DFT results

crystal	symmetry	theory	remark	result
Cu3 Ni1	Pm3̄m, #221	PBE	-	unit-cell volume 46.60 Å³; number of formula units Z 1
Ag1 H4 O4 Sb1	P2/m, #10	PBE+D3(BJ)	-	unit-cell volume 108.4 Å³; number of atoms in the cell 10
Ba2 Nb1 O6 Pr1	R3̄, #148	r2SCAN	-	unit-cell volume (hexagonal axes) 481.5 Å³; number of atoms in the cell 30
Be1 Mn1 S3 Tl1	Cmcm, #63	r2SCAN	-	unit-cell volume (Z = 4) 491.3 Å³
O6 Sn2 Zr1	P2₁/c, #14	r²SCAN+rVV10	-	unit-cell volume (72 atoms) 874.1 Å³
iron(III) oxybromide	I2₁2₁2₁, #24	PBE	-	unit-cell volume (12 atoms) 349.2 Å³; volume per atom 29.10 Å³
ZrNbO4F	C2/m	MACE-MPA-0 (machine-learned potential)	-	unit-cell volume 540.6 Å³; number of atoms in the cell 28
Fe2 K1 O4 Rb1	P2₁, #4	r2SCAN	-	unit-cell volume 257.8 Å³; number of formula units Z 2
As1 O6 Sb1 Sr1	P312, #149	PBEsol	-	unit-cell volume (Z = 1) 121.4 Å³
Ag1 Mo3 Pt1 W3	Pmmm, #47	LDA	-	unit-cell volume 120.9 Å³; number of atoms in the cell 8
cubic perovskite BaRuO3	Pm-3m	PBEsol	doubtful	unit-cell volume 62.89 Å³; number of formula units Z 1; volume per atom 12.58 Å³
SnGe2O6	C2	LDA	-	unit-cell volume (Z = 2) 247.1 Å³; volume per atom 13.73 Å³
Cu2ZnSnS4	I-4	r²SCAN+SOC	-	unit-cell volume 317.1 Å³; number of formula units Z 2
Ba1 Hf2 O6 Sr1	P4/mmm, #123	PBE	-	unit-cell volume 146.0 Å³; number of formula units Z 1
Cl17 Mo6 P1	Imm2, #44	r²SCAN+U+rVV10	-	unit-cell volume (Z = 2) 1166 Å³
rhombohedral BiFeO3	R3c	vdW-DF-cx	-	unit-cell volume (hexagonal axes) 365.1 Å³; number of atoms in the cell 30
CoNi2Cu2	P-3m1	r2SCAN	-	unit-cell volume 54.49 Å³; number of atoms in the cell 5; volume per atom 10.90 Å³
Bi2 O5 Sr2	Pnma, #62	BLYP	-	unit-cell volume 755.6 Å³; number of atoms in the cell 36; volume per atom 20.99 Å³
Al9 Nb1 W1 Zr1	Fmm2, #42	r2SCAN	-	unit-cell volume (Z = 4) 761.4 Å³; volume per atom 15.86 Å³
S1 Se1 W1	P3m1, #156	PBE+D3(BJ)	-	unit-cell volume 223.1 Å³; number of formula units Z 4
ordered Ga₀.₄Al₀.₆P₀.₄As₀.₆	Cm, #8	GFN1-xTB (tight binding)	-	unit-cell volume 442.7 Å³; number of atoms in the cell 20; volume per atom 22.13 Å³
alpha′-aluminium hydride	-	PBE	-	unit-cell volume (48 atoms) 479.1 Å³; volume per atom 9.982 Å³
C2 Sc5	P3̄m1, #164	r2SCAN	-	unit-cell volume 790.4 Å³; number of formula units Z 6
Li2ZnSi	P63/mmc	r²SCAN+rVV10	-	unit-cell volume (8 atoms) 123.7 Å³